Computed values

## CrAl in Imma, neutral Cr vacancy, 36-atom cell, Al-rich
r²SCAN results
remark: doubtful: the cells may be in different spin or electronic states, so their differences needn't come from the stated change
energy of formation: -1.8 eV

## Ca₄MgIr in C2/c, #15
r²SCAN results
Ca 3d partial density of states at the Fermi level per eV per Ca atom: 0.46
Ir 5d partial density of states at the Fermi level per eV per Ir atom: 0.18

## double perovskite Ca₃WO₆
r²SCAN results
elongation of the equilibrium morphology: 1.01
degree of flatness of the equilibrium particle shape: 1.05
Wulff area ratio A_{hkl}/A_total for the dominant form: 20 %
average surface energy of the equilibrium crystal shape: 1.17 J/m2
ΔE_f (5 nm particle): -2.940 eV atom⁻¹
particle sphericity from the Wulff construction: 0.945

## EuCuOSe in P4/nmm, #129
r²SCAN results
remark: metallic, and in good metals electrons carry most of the heat
ratio of bulk to shear moduli (K/G): 1.93
longitudinal wave speed c_L: 3.72 km/s
shear-wave speed c_s: 2.06 km/s
Debye velocity: 2.29 km/s
Debye temp.: 263 K
glass limit of κ_lat: 0.64 W m-1 K-1

## RbNiCoCl6 in P312
r²SCAN+U+rVV10 results
energy above the convex hull: 84 meV/atom
mass density: 2.98 g/cm^3

## Ca5Sn3 in I4/mcm
r²SCAN results
average volume of calcium atoms by Bader partitioning: 16.6 Å^3
average volume of tin atoms by Bader partitioning: 54.2 Å^3

## C₈H₁₂Cd₂O₁₁ in P1̄, #2
r²SCAN+rVV10 results
effective electron mass along a direction 10° from [010]: 3.9 m_0
m_e* at 28° from the (100) plane normal: 9.7 m_0
effective mass of electrons at an angle of 10° to [11̄1]: 15 m_0

## ScGaGe₂ in I4/mmm, #139
r²SCAN results
ρλ along the worst axis: 14.5 ×10⁻¹⁶ Ω m²

## CaNi₄AsP₂ in P4/mmm, #123
PET-OMat-S (machine-learned potential) results
average volume per atom: 14 Å³/atom

## CaBi₂O₄ in C2/m, #12, antisite bismuth on the calcium sublattice
r²SCAN with HSE06 band edges results
remark: further charges may be stable
E_ZPL (electron capture, initial charge +3): 1.68 eV
relaxation energy for electron capture in charge state +3: 1.06 eV
average phonon energy for electron capture in charge state +3: 62 meV
lower bound to the Huang-Rhys S factor for electron capture at a centre in charge state +3: 17.0
classical nonradiative multiphonon (NMP) barrier for electron capture in charge state +3: 0.09 eV

## MgTiPd in P4/nmm, #129
r²SCAN results
average volume of magnesium atoms by Bader partitioning: 10.4 Å^3
average volume of palladium atoms by Bader partitioning: 27.7 Å^3

## RhSbAs in P2₁/c, #14, conduction-band electrons
r²SCAN with spin–orbit coupling results
remark: The undoped crystal's own electrons and holes change the coefficient by 10 μV/K or more up to 10¹⁹ per cm³ at 600 K and up to 10²⁰ at 900 K, and the second set's often at heavier doping and lower temperature too. Those values, of which some even have their sign reversed, hang on the gap, and on giving electrons and holes the same relaxation time. r2SCAN usually makes a gap too narrow. HSE06 gives these bands a gap of 0.59 eV
thermoelectric power at 300 K and a carrier density of 1e+18 cm⁻³: -474 uV/K
thermoelectric power at 300 K and a carrier density of 1e+19 cm⁻³: -285 uV/K
thermoelectric power at 300 K and a carrier density of 1e+20 cm⁻³: -138 uV/K
thermoelectric power at 300 K and a carrier density of 1e+21 cm⁻³: -67 uV/K